Simulation summary

According to r2SCAN, Sc$_{4}$SbAsSe$_{2}$ in #10 has an ε$_{2}$^inter(0.5 eV) of 5.8, an ε$_{2}$^inter(0.75 eV) of 7.8, an ε$_{2}$^inter(1 eV) of 5.3, an ε$_{2}$^inter(1.25 eV) of 5.0, an ε$_{2}$^inter(1.5 eV) of 6.1 and an ε$_{2}$^inter(2 eV) of 7.7. According to r2SCAN, Ir$_{3}$Te$_{4}$Se$_{2}$ in #12 has an ε$_{2}$^inter(0.5 eV) of 2.2, an ε$_{2}$^inter(0.75 eV) of 13, an ε$_{2}$^inter(1 eV) of 17, an ε$_{2}$^inter(1.25 eV) of 15, an ε$_{2}$^inter(1.5 eV) of 14 and an ε$_{2}$^inter(2 eV) of 17. At the r2SCAN level, SrScPd2Al4 in Amm2 shows an ε$_{2}$^inter(3 eV) of 11 and an ε$_{2}$^inter(5 eV) of 6.3. According to r2SCAN, Zr$_{4}$NiGe in #97 has an ε$_{2}$^inter(0.5 eV) of 96, an ε$_{2}$^inter(0.75 eV) of 57, an ε$_{2}$^inter(1 eV) of 43, an ε$_{2}$^inter(1.25 eV) of 38, an ε$_{2}$^inter(1.5 eV) of 32 and an ε$_{2}$^inter(2 eV) of 15. According to r2SCAN, EuYbSi$_{4}$N$_{7}$ in #186 has an ε$_{2}$^inter(3 eV) of 0.70 and an ε$_{2}$^inter(5 eV) of 2.6. According to r2SCAN, Mg$_{2}$Pt$_{2}$Zn in #71 has an ε$_{2}$^inter(0.5 eV) of 14, an ε$_{2}$^inter(0.75 eV) of 11, an ε$_{2}$^inter(1 eV) of 18, an ε$_{2}$^inter(1.25 eV) of 12, an ε$_{2}$^inter(1.5 eV) of 7.1 and an ε$_{2}$^inter(2 eV) of 8.8. At the r2SCAN level, BaRh$_{2}$AsP in #107 shows an ε$_{2}$^inter(3 eV) of 11 and an ε$_{2}$^inter(5 eV) of 7.2. According to r2SCAN, BaCaGa$_{2}$Si$_{2}$ in #194 has an ε$_{2}$^inter(3 eV) of 14 and an ε$_{2}$^inter(5 eV) of 7.1. At the r2SCAN level, CoGaAl$_{2}$ in #63 shows an ε$_{2}$^inter(0.5 eV) of 44, an ε$_{2}$^inter(0.75 eV) of 46, an ε$_{2}$^inter(1 eV) of 31, an ε$_{2}$^inter(1.25 eV) of 35, an ε$_{2}$^inter(1.5 eV) of 29 and an ε$_{2}$^inter(2 eV) of 26. According to r2SCAN, PdGa$_{2}$ in #64 has an ε$_{2}$^inter(3 eV) of 12 and an ε$_{2}$^inter(5 eV) of 5.4. At the r2SCAN level, YMg$_{3}$Zn$_{4}$ in #123 shows an ε$_{2}$^inter(3 eV) of 11 and an ε$_{2}$^inter(5 eV) of 5.0. According to r2SCAN, Ga$_{4}$Al$_{2}$Bi in #12 has an ε$_{2}$^inter(3 eV) of 10 and an ε$_{2}$^inter(5 eV) of 2.1.